DFT results

## orthorhombic CuY2Te (Cmcm)
HSE06 hybrid DFT results
unit cell volume (16 atoms): 409.1 Å³

## ZnSO4 (I-4)
PET-MAD-S 1.6 (machine-learned potential) results
unit cell volume: 178.0 Å³
number of formula units Z: 2

## orthorhombic B2PN (Amm2)
GFN1-xTB (tight binding) results
conventional cell volume (8 atoms): 94.27 Å³

## trigonal Al5Pt (P-3m1)
rev-vdW-DF2 results
unit cell volume (6 atoms): 96.56 Å³
volume per atom: 16.09 Å³

## B2PSb (R3m)
r2SCAN meta-GGA results
volume of the unit cell (hexagonal axes): 356.1 Å³
number of atoms in the cell: 24

## orthorhombic Pt3Ni2Pd4 (Fmm2)
HISS results
remark: doubtful
conventional cell volume: 519.2 Å³
number of formula units Z: 4
volume per atom: 14.42 Å³

## La3GaO (P4/mmm)
MACE-MPA-0 (machine-learned potential) results
remark: doubtful: it relaxed to a cell whose proportions differ from the given one's by over 8%
unit-cell volume (Z = 1): 121.6 Å³

## cubic AlAgYCa (F-43m)
DFT (PBEsol) results
cell volume (16 atoms): 379.1 Å³
volume per atom: 23.69 Å³

## triclinic NiAlMo8Ta2 (P-1)
r2SCAN+rVV10 results
cell volume V: 185.5 Å³
number of atoms in the cell: 12

## hexagonal NiCa6As2 (P-62m)
PET-OMat-S (machine-learned potential) results
volume of the conventional unit cell: 241.6 Å³
number of formula units Z: 1

## triclinic In3PH2Te3 (P1)
r2SCAN meta-GGA results
volume of the conventional unit cell: 280.3 Å³
number of atoms in the cell: 9
volume per atom: 31.14 Å³

## rhombohedral PaSmC2 (R-3m)
r2SCAN meta-GGA results
conventional cell volume (hexagonal axes): 207.8 Å³
number of formula units Z: 3

## rhombohedral Pd3Cu3Se8 (R-3m)
r2SCAN meta-GGA results
unit cell volume (hexagonal axes, Z = 3): 845.0 Å³
volume per atom: 20.12 Å³

## IrCuB (Fdd2)
r2SCAN meta-GGA results
unit cell volume: 561.1 Å³
number of formula units Z: 16
volume per atom: 11.69 Å³

## tetragonal W6Ta (I4/mmm)
r2SCAN+SOC results
cell volume V (14 atoms): 226.3 Å³

## tetragonal ordered SnS0.2Se0.8 (I4/mmm)
r2SCAN meta-GGA results
volume of the unit cell (20 atoms): 533.5 Å³
volume per atom: 26.68 Å³

## monoclinic As2Te2Se (P21/m)
PET-OMat-S (machine-learned potential) results
unit cell volume: 311.9 Å³
number of atoms in the cell: 10

## W2MoReSe8 (Pm)
DFT-LDA results
volume of the conventional unit cell: 241.9 Å³
number of atoms in the cell: 12

## orthorhombic ThCs2Cl6 (Cmcm)
r2SCAN+rVV10 results
cell volume (36 atoms): 1111 Å³

## orthorhombic AuCuGeSe3 (Pna21)
r2SCAN+rVV10 results
unit cell volume: 550.1 Å³
number of formula units Z: 4

## orthorhombic ordered Ga0.5Al0.5N (Pmc21)
r2SCAN meta-GGA results
cell volume V (8 atoms): 87.12 Å³

## BaHN (I4mm)
PET-OMAD-S (machine-learned potential) results
unit cell volume (6 atoms): 102.1 Å³
volume per atom: 17.02 Å³

## monoclinic Tl4SiS4 (P21/c)
HSE06 hybrid DFT results
unit cell volume: 1073 Å³
number of formula units Z: 4

## cubic tantalum dihydride (Fm-3m)
TM results
unit cell volume (Z = 4): 91.55 Å³

## tetragonal Cd2Cu9Ge (P4/mmm)
DFT (PBEsol) results
volume of the conventional unit cell (Z = 1): 155.1 Å³

## Co3Rh4In (Im-3m)
r2SCAN meta-GGA results
volume of the conventional unit cell (Z = 2): 223.5 Å³

## rock salt zirconium nitride
LAK results
cell volume (Z = 4): 99.18 Å³

## monoclinic CuCa4 (C2/m)
r2SCAN meta-GGA results
conventional cell volume: 696.8 Å³
number of formula units Z: 4
volume per atom: 34.84 Å³

## B33 TiNi (Cmcm)
r2SCAN meta-GGA results
unit-cell volume: 108.2 Å³
number of atoms in the cell: 8

## tetragonal NiK2O2 (I4/mmm)
r2SCAN+U results
volume of the unit cell: 196.7 Å³
number of formula units Z: 2
volume per atom: 19.67 Å³

## Ag7Cu3 (P4mm)
EAM (force field) results
conventional cell volume: 157.5 Å³
number of atoms in the cell: 10

## tetragonal MoTi15N17Br15 (P4mm)
r2SCAN meta-GGA results
cell volume V: 1038 Å³
number of atoms in the cell: 48
volume per atom: 21.62 Å³